Calculated properties

| crystal | symmetry | method | remark | result |
|---|---|---|---|---|
| rhombohedral BiIn₃O₆ | R3 | PET-OMAD-S (machine-learned potential) | - | unit cell volume (hexagonal axes, Z = 3) 407.4 Å³ |
| CeN | Fm-3m | LAK | - | unit cell volume 132.9 Å³; number of formula units Z 4; volume per atom 16.61 Å³ |
| hexagonal V₄C₂PS | P6̄m2 | SOGGA11 | - | unit cell volume (8 atoms) 92.68 Å³ |
| SrPtPb6 | P4/mmm | DFT (PBEsol) | - | unit cell volume (8 atoms) 247.5 Å³; volume per atom 30.94 Å³ |
| orthorhombic CsCdAuO₂ | Cmme | r2SCAN+rVV10 | - | unit cell volume 413.8 Å³; number of formula units Z 4 |
| monoclinic InGaSb₂ | Cm | MACE-MPA-0 (machine-learned potential) | - | unit cell volume 1050 Å³; number of formula units Z 8; volume per atom 32.82 Å³ |
| cubic Rh | Fm3̄m | DFT (PBE) | doubtful | unit cell volume 56.20 Å³; number of atoms in the cell 4 |
| kesterite-type Cu₂ZnGeTe₄ | - | DFT-LDA | - | unit cell volume 420.0 Å³; number of atoms in the cell 16 |
| tetragonal KLiO | P4/nmm | r2SCAN+U | - | unit cell volume (Z = 2) 106.0 Å³ |
| PbSb2O6-type SrSb₂O₆ | - | DFT (PBE) | - | unit cell volume 135.9 Å³; number of atoms in the cell 9 |
| orthorhombic Sr₂Pt₅Cu₅ | Pmmm | r2SCAN meta-GGA | - | unit cell volume 204.2 Å³; number of atoms in the cell 12; volume per atom 17.02 Å³ |
| orthorhombic HoGa | Cmcm | r2SCAN meta-GGA | - | unit cell volume (Z = 4) 186.2 Å³ |
| Zr6VIr5 | Cmmm | r2SCAN meta-GGA | - | unit cell volume (Z = 2) 425.8 Å³ |
| L12 MnPd₃ | Pm3̄m | revTPSS | - | unit cell volume (Z = 1) 57.65 Å³ |
| α-YC₂ | - | PW91 | - | unit cell volume 83.76 Å³; number of formula units Z 2; volume per atom 13.96 Å³ |
| LuNi2Al3 | P6/mmm | DFT (PBE) | - | unit cell volume 279.4 Å³; number of formula units Z 3; volume per atom 15.52 Å³ |